Simulation summary

Task: estimate the r2SCAN result for Ni2PtPdZr4Si4 [Pm, monoclinic].
Answer: formation enthalpy -0.92 eV atom⁻¹

Task: estimate the vdW-DF3-opt1 result for Ag4PdCu [Pmmm, orthorhombic].
Answer: formation enthalpy 0.01 eV atom⁻¹

Q: What does r2SCAN give for Fe2Mn2GeAs [Pmma, orthorhombic]?
A: The formation enthalpy is -0.22 eV atom⁻¹.

Q: What does r2SCAN give for PaCoTlS3 [Cmcm, orthorhombic]?
A: The formation enthalpy is -1.19 eV atom⁻¹.